Formula & Space group & Functional & Result \\
\hline
InZn$_{5}$Rh$_{4}$La$_{2}$ & Cmmm & PET-OMat-S (machine-learned potential) & G$_{Hill}$ 36.38 GPa; Hill-averaged Young's modulus 97.15 GPa; highest zone-center phonon frequency of the computed cell 247.2 cm⁻¹; Hill-averaged Poisson ratio 0.335; polycrystalline longitudinal elastic wave velocity v$_{l}$ 4.171 km s⁻¹; polycrystalline shear wave velocity 2.078 km s⁻¹ \\
ScPtBi & F-43m & DFT (PBEsol) & G$_{Hill}$ 46.72 GPa; Hill-averaged Young's modulus 122.9 GPa; c$_{11}$ 165.4 GPa; c$_{12}$ 83.05 GPa; c$_{44}$ 50.85 GPa; highest zone-center phonon frequency of the computed cell 226.8 cm⁻¹ \\
NbSc$_{2}$B$_{6}$ & P6/mmm & PET-OMAD-S (machine-learned potential) & G$_{Hill}$ 202.4 GPa; Hill-averaged Young's modulus 455.1 GPa; c$_{11}$ 515.5 GPa; c$_{12}$ 34.52 GPa; c$_{13}$ 98.67 GPa; c$_{33}$ 336.8 GPa \\
MgSnTeO6 & P312 & MACE-MPA-0 (machine-learned potential) & G$_{Hill}$ 54.41 GPa; Hill-averaged Young's modulus 140.6 GPa; c$_{11}$ 243.6 GPa; c$_{12}$ 108.7 GPa; c$_{13}$ 56.22 GPa; c$_{33}$ 143.3 GPa \\
V$_{2}$Hf$_{2}$CN$_{3}$ & Cmmm & PET-OMat-S (machine-learned potential) & G$_{Hill}$ 150.3 GPa; Hill-averaged Young's modulus 373.6 GPa; Hill-averaged Poisson ratio 0.243; polycrystalline longitudinal elastic wave velocity v$_{l}$ 6.653 km s⁻¹; polycrystalline shear wave velocity 3.877 km s⁻¹; θ$_{D}$^el 582.0 K \\
PtSnTe$_{4}$ & Imma & PET-MAD-S 1.6 (machine-learned potential) & G$_{Hill}$ 15.83 GPa; Hill-averaged Young's modulus 39.61 GPa; Hill-averaged Poisson ratio 0.251; polycrystalline longitudinal elastic wave velocity v$_{l}$ 2.569 km s⁻¹; polycrystalline shear wave velocity 1.481 km s⁻¹; θ$_{D}$^el 154.8 K \\
B$_{5}$P$_{3}$AsSb & R3m & DFT (PBEsol) & G$_{Hill}$ 130.5 GPa; Hill-averaged Young's modulus 301.4 GPa; c$_{11}$ 329.2 GPa; c$_{12}$ 57.90 GPa; c$_{13}$ 43.25 GPa; c$_{33}$ 362.6 GPa \\
Cd2Zn4TeSSe4 & P1 & PET-OMAD-S (machine-learned potential) & G$_{Hill}$ 22.57 GPa; Hill-averaged Young's modulus 59.86 GPa; highest zone-center phonon frequency of the computed cell 286.1 cm⁻¹; Hill-averaged Poisson ratio 0.326; polycrystalline longitudinal elastic wave velocity v$_{l}$ 4.006 km s⁻¹; polycrystalline shear wave velocity 2.037 km s⁻¹ \\